Simulation summary

With r2SCAN, we obtain for Y3Pd7As4 (C2/m) a unit-cell volume (Z = 2) of 497.8 Å³. With HSE06, we obtain for monoclinic Ba3CoC4 (C2/m) a unit cell volume (16 atoms) of 332.9 Å³ and a volume per atom of 20.81 Å³. With HSE06+D3, we obtain for orthorhombic Na2PtS2 (Cmc21) a volume of the unit cell (20 atoms) of 372.4 Å³. Calculations on tetragonal MoRu8 (I4/mmm) with MACE-MPA-0 (machine-learned potential) yield a volume of the unit cell of 255.9 Å³ and a number of atoms in the cell of 18. Calculations on monoclinic Li2GaMnSe4 (P2/m) with r2SCAN yield a unit-cell volume of 152.7 Å³ and a number of formula units Z of 1. With LDA, we obtain for monoclinic WMoSi4 (C2/m) a cell volume of 157.5 Å³ and a number of atoms in the cell of 12. With r2SCAN, we obtain for NbVRe2B4 (Amm2) a unit-cell volume (16 atoms) of 160.6 Å³. With r2SCAN, we obtain for monoclinic ScRhAu4 (C2/m) a unit cell volume (12 atoms) of 203.9 Å³ and a volume per atom of 16.99 Å³. Calculations on B8 BeSe with HSE06 yield a volume of the conventional unit cell of 58.26 Å³ and a number of atoms in the cell of 4. Calculations on tetragonal AgAu5Zn (P4/mmm) with r2SCAN yield a volume of the unit cell of 124.7 Å³ and a number of atoms in the cell of 7. With HSE06, we obtain for tetragonal Na3NbO8 (I-42m) a conventional cell volume of 305.1 Å³ and a number of formula units Z of 2. With BEEF-vdW, we obtain for orthorhombic Zr2Ru3IrSi2Ge (Amm2) a unit cell volume (18 atoms) of 279.8 Å³ and a volume per atom of 15.55 Å³. Calculations on C14H12BrNO2 (Pc) with r2SCAN+rVV10 yield a cell volume V of 592.2 Å³, a number of atoms in the cell of 60 and a volume per atom of 9.870 Å³. With HSE06, we obtain for tetragonal Zr2TiAg (P4/mmm) a unit cell volume of 80.64 Å³ and a number of formula units Z of 1. With r2SCAN+D3(BJ), we obtain for monoclinic YCuS2 (P2/m) a volume of the unit cell of 160.2 Å³ and a number of atoms in the cell of 8. Calculations on B1 GaN with SevenNet-l3i5 (machine-learned potential) yield a unit cell volume (8 atoms) of 78.11 Å³ and a volume per atom of 9.763 Å³.